DFT results

## perovskite holmium cobaltite
r2SCANh results
volume of the conventional unit cell: 200.0 Å³
number of formula units Z: 4
volume per atom: 10.00 Å³

## orthorhombic VWMoSi₆ (Fmm2)
r2SCAN meta-GGA results
volume of the conventional unit cell: 473.0 Å³
number of atoms in the cell: 36

## HfZr2C3 (P-3m1)
r2SCAN meta-GGA results
volume of the conventional unit cell (6 atoms): 77.16 Å³

## tetragonal KCaBi (P4/nmm)
r2SCAN meta-GGA results
volume of the conventional unit cell: 245.2 Å³
number of formula units Z: 2
volume per atom: 40.86 Å³

## NaCoZrF7 (Cmcm)
PBE+U results
volume of the conventional unit cell: 565.6 Å³
number of formula units Z: 4

## monoclinic hafnium triselenide (HfSe₃) (P2₁/m)
rVV10 results
volume of the conventional unit cell: 195.4 Å³
number of atoms in the cell: 8

## trigonal Sc₄AlBN₆ (P3m1)
r2SCAN meta-GGA results
volume of the conventional unit cell: 149.5 Å³
number of formula units Z: 1

## half-Heusler LuNiSb (F-43m)
DFT-LDA results
volume of the conventional unit cell: 227.6 Å³
number of formula units Z: 4

## orthorhombic KCrCl₃ (Pnma)
GGA-PBE results
volume of the conventional unit cell (Z = 4): 509.0 Å³
volume per atom: 25.45 Å³

## cubic Ti₃TaC (Pm-3m)
GGA-PBEsol results
volume of the conventional unit cell (5 atoms): 73.03 Å³

## orthorhombic Li₂BiSbO₆ (Amm2)
MACE-MPA-0+D3(BJ) (machine-learned potential) results
volume of the conventional unit cell: 298.0 Å³
number of formula units Z: 2

## Yb3Al5O12 (Ia-3d)
HSE06 hybrid DFT results
volume of the conventional unit cell (Z = 8): 1691 Å³

## La3In2Ga3O12 (Ia-3d)
r2SCAN meta-GGA results
volume of the conventional unit cell: 2179 Å³
number of atoms in the cell: 160

## triclinic Tl₂SiSe₃ (P-1)
GGA-PBEsol results
volume of the conventional unit cell: 334.8 Å³
number of atoms in the cell: 12

## olivine magnesium orthosilicate
vdW-DF3-opt2 results
volume of the conventional unit cell (Z = 4): 292.6 Å³
volume per atom: 10.45 Å³

## monoclinic CaZn₃Te₄ (Pm)
GGA-PBEsol results
volume of the conventional unit cell (8 atoms): 250.2 Å³